crystal	space group	functional	remark	result	expt.
VCo2S3	P21/m	r2SCAN	-	mean-field transition temperature TMF 1390 K; magnon bandwidth 729 meV	-
NiMnV6	Pm-3	r2SCAN	-	mean-field transition temperature TMF 234 K; magnon bandwidth 191 meV	-
Mg14NiVO16	Pmmm	r2SCAN	-	mean-field transition temperature TMF 286 K; θCW -150 K; magnon bandwidth 89 meV; fastest spin-wave speed 29 km s⁻¹	-
MnF4	P42/mnm	r2SCAN+U+rVV10	-	mean-field transition temperature TMF 21 K; θCW -20 K; magnon bandwidth 3.5 meV; fastest spin-wave speed 1.3 km s⁻¹; lowest spin-wave speed c_min 0.09 km s⁻¹	MnF4 (amorphous): Curie-Weiss temperature -10 K (90 to 295 K, magnetic susceptibility)
MnMg4Se5	Cm	r2SCAN	-	mean-field transition temperature TMF 135 K; θCW -136 K; magnon bandwidth 14 meV; fastest spin-wave speed 8.9 km s⁻¹	-
Al2ZnY8	C2/m	r2SCAN	-	mean-field transition temperature TMF 50 K; θCW 48 K	-
WTl4F7	C2/m	r2SCAN+U	-	mean-field transition temperature TMF 118 K; θCW -118 K; magnon bandwidth 20 meV; fastest spin-wave speed 13 km s⁻¹	-
FeHfAs	Pnma	r2SCAN	-	mean-field transition temperature TMF 960 K; θCW 494 K; magnon bandwidth 385 meV; fastest spin-wave speed 41 km s⁻¹	-
Ti4CuSe8	F-43m	r2SCAN	-	mean-field transition temperature TMF 41 K; θCW 41 K; magnon bandwidth 205 meV	-
C12H8MnN10	P-1	r2SCAN+rVV10	-	mean-field transition temperature TMF 12 K; θCW -12 K; magnon bandwidth 1.2 meV; fastest spin-wave speed 1.4 km s⁻¹	-
Cu3Se2O6Cl2	C2/m	r2SCAN+U+rVV10	-	mean-field transition temperature TMF 205 K; θCW -273 K; magnon bandwidth 156 meV	-
K3Cu2HP4O14	P-1	r2SCAN+U	-	mean-field transition temperature TMF 37 K; θCW -34 K; magnon bandwidth 20 meV; fastest spin-wave speed 15 km s⁻¹	-
CaYMg	I4mm	r2SCAN	-	mean-field transition temperature TMF 94 K	-
MnRbICl2	P21/m	r2SCAN+U+rVV10	-	mean-field transition temperature TMF 45 K; θCW -47 K; magnon bandwidth 4.8 meV	-
RhSc4Sb	P21/m	r2SCAN	-	mean-field transition temperature TMF 328 K; θCW 297 K	-
Mn2K3O8	C2/m	r2SCAN	-	mean-field transition temperature TMF 119 K; θCW 119 K; magnon bandwidth 207 meV	-
ZnCoO5P	P-1	r2SCAN+U	-	mean-field transition temperature TMF 671 K; θCW -677 K; magnon bandwidth 87 meV; fastest spin-wave speed 45 km s⁻¹	-
FeRaN3	Cmcm	r2SCAN	-	mean-field transition temperature TMF 2290 K; θCW -572 K; magnon bandwidth 670 meV; fastest spin-wave speed 190 km s⁻¹; lowest spin-wave speed c_min 11 km s⁻¹	-
TaVPt2	Cmmm	r2SCAN	The state that began with all its spins parallel has lost its moments, and lies 92 meV per spin above this order in r2SCAN, which is far less than parallel spins do in the model. So its spins don't follow the model, and none of these values can be relied on	mean-field transition temperature TMF 767 K; θCW -671 K; magnon bandwidth 283 meV	-
GaFe2Sc6	Immm	r2SCAN	-	mean-field transition temperature TMF 857 K; θCW 841 K	-
RhPt2	Immm	r2SCAN	-	mean-field transition temperature TMF 752 K; θCW 643 K	-
Ga3CoY4	Pmm2	r2SCAN	-	mean-field transition temperature TMF 471 K; θCW 471 K; magnon bandwidth 441 meV	-
Fe2TiO5	Cmcm	r2SCAN	-	mean-field transition temperature TMF 617 K; θCW -740 K	-